Computed values

C10H11N3O2 (P-1) by r2SCAN+rVV10 => energy above the convex hull 362 meV per atom, atomization energy per atom 4.76 eV per atom, volumetric mass density 1.42 g/cm^3
Ag6TeO6 (silver orthotellurate) (R-3) by r²SCAN => energy above the convex hull 0.0 meV per atom, atomization energy per atom 3.29 eV per atom, volumetric mass density 7.78 g/cm^3, E_form (SOC) -0.473 eV per atom
Cu2V2O7 (C2/m) by r²SCAN => energy above the convex hull 15 meV per atom, atomization energy per atom 5.24 eV per atom, volumetric mass density 3.89 g/cm^3; vs experiment: Cu2V2O7 (β (ziesite), C2/c): density = 3.869 g/cm³ (calculated from X-ray cell)
K2NpS4 (I4/mmm) by r2SCAN+rVV10 => energy above the convex hull 169 meV per atom, atomization energy per atom 4.08 eV per atom, volumetric mass density 3.61 g/cm^3, E_form (SOC) -1.374 eV per atom
NaP5 (Pnma) by r²SCAN => energy above the convex hull 10 meV per atom, atomization energy per atom 3.25 eV per atom, volumetric mass density 2.33 g/cm^3
CaCdSnCl6 (P-31c) by r2SCAN+rVV10 => energy above the convex hull 38 meV per atom, atomization energy per atom 3.43 eV per atom, volumetric mass density 3.28 g/cm^3, E_form (SOC) -1.776 eV per atom
WO(PO4) (C2/c) by r2SCAN+U => energy above the convex hull 15 meV per atom, volumetric mass density 5.67 g/cm^3
Cs6BrCl5 (C2/m) by r2SCAN+rVV10 => energy above the convex hull 41 meV per atom, atomization energy per atom 3.31 eV per atom, volumetric mass density 3.44 g/cm^3
KPd2Se3 (R-3m) by r2SCAN+rVV10 => energy above the convex hull 0.0 meV per atom, atomization energy per atom 3.66 eV per atom, volumetric mass density 5.50 g/cm^3
RbAgCeBr5 (C2/c) by r2SCAN+U => energy above the convex hull 45 meV per atom, volumetric mass density 3.95 g/cm^3
Ba3SrGa (P4_2/mnm) by r²SCAN => energy above the convex hull 37 meV per atom, atomization energy per atom 2.33 eV per atom, volumetric mass density 3.73 g/cm^3
KGdHgSe3 (Cmcm) by r2SCAN+rVV10 => energy above the convex hull 32 meV per atom, atomization energy per atom 3.74 eV per atom, volumetric mass density 6.19 g/cm^3, E_form (SOC) -1.410 eV per atom
Rb2KHfOF5 (I4mm) by r²SCAN => energy above the convex hull 38 meV per atom, atomization energy per atom 4.96 eV per atom, volumetric mass density 4.37 g/cm^3, E_form (SOC) -3.360 eV per atom
CaSnN2 (Pna2_1) by r²SCAN => energy above the convex hull 25 meV per atom, atomization energy per atom 4.31 eV per atom, volumetric mass density 4.70 g/cm^3, E_form (SOC) -0.575 eV per atom
Rb2AuNpO6 (I4/mmm) by r²SCAN => energy above the convex hull 21 meV per atom, atomization energy per atom 4.55 eV per atom, volumetric mass density 7.05 g/cm^3, E_form (SOC) -1.966 eV per atom
YBiMg2O6 (R3) by r²SCAN => energy above the convex hull 25 meV per atom, atomization energy per atom 5.18 eV per atom, volumetric mass density 6.03 g/cm^3, E_form (SOC) -2.442 eV per atom
Sr4Sn4O11 (P1) by r²SCAN => energy above the convex hull 76 meV per atom, atomization energy per atom 5.08 eV per atom, volumetric mass density 6.18 g/cm^3, E_form (SOC) -2.365 eV per atom
La2Cu2O5 (C2/c) by r2SCAN+U => energy above the convex hull 27 meV per atom, volumetric mass density 6.90 g/cm^3
RbCeSe2 (R-3m) by r2SCAN+rVV10 => energy above the convex hull 0.0 meV per atom, atomization energy per atom 4.66 eV per atom, volumetric mass density 4.84 g/cm^3
defect chalcopyrite HgAl2S4 by r²SCAN => energy above the convex hull 0.0 meV per atom, atomization energy per atom 3.77 eV per atom, volumetric mass density 3.99 g/cm^3, E_form (SOC) -0.992 eV per atom; vs experiment: density = 4.08 g/cm³ (direct experimental density, not x-ray)
K4CeHo3O8 (R-3m) by r2SCAN+U => energy above the convex hull 12 meV per atom, volumetric mass density 5.85 g/cm^3, total magnetization excluding the 4f moments of holmium 1 μB per formula unit
Sr2VO4Cl (Pbcm) by r²SCAN => energy above the convex hull 0.0 meV per atom, atomization energy per atom 5.74 eV per atom, volumetric mass density 3.83 g/cm^3
BaCu(SeO3)2 (C2/c) by r²SCAN => energy above the convex hull 0.0 meV per atom, atomization energy per atom 4.25 eV per atom, volumetric mass density 4.54 g/cm^3
EuAm3V4O16 (P-4m2) by r²SCAN => energy above the convex hull 4 meV per atom, atomization energy per atom 6.05 eV per atom, volumetric mass density 6.55 g/cm^3, E_form (SOC) -3.036 eV per atom
Na2Pb2MgO6 (C2/m) by r²SCAN => energy above the convex hull 41 meV per atom, atomization energy per atom 4.00 eV per atom, volumetric mass density 6.40 g/cm^3, E_form (SOC) -1.545 eV per atom
NaAlH2 (Pm) by r²SCAN => energy above the convex hull 69 meV per atom, atomization energy per atom 2.49 eV per atom, volumetric mass density 1.39 g/cm^3
WP2O7 (P2_1) by r2SCAN+U => energy above the convex hull 0.0 meV per atom, volumetric mass density 4.29 g/cm^3
RbMn(SeO4)2 (P-1) by r²SCAN => energy above the convex hull 29 meV per atom, atomization energy per atom 3.87 eV per atom, volumetric mass density 3.79 g/cm^3
LuBiTe3 (R3m) by r2SCAN+rVV10 => energy above the convex hull 23 meV per atom, atomization energy per atom 3.82 eV per atom, volumetric mass density 7.57 g/cm^3, E_form (SOC) -0.846 eV per atom
CaVF5 (C2/c) by r2SCAN+U => energy above the convex hull 0.0 meV per atom, volumetric mass density 3.04 g/cm^3
CsCuCdO2 (P2/c) by r²SCAN => energy above the convex hull 46 meV per atom, atomization energy per atom 3.37 eV per atom, volumetric mass density 5.73 g/cm^3
Ra2N2Br (C2/c) by r2SCAN+rVV10 => energy above the convex hull 0.0 meV per atom, atomization energy per atom 4.10 eV per atom, volumetric mass density 7.02 g/cm^3, E_form (SOC) -1.209 eV per atom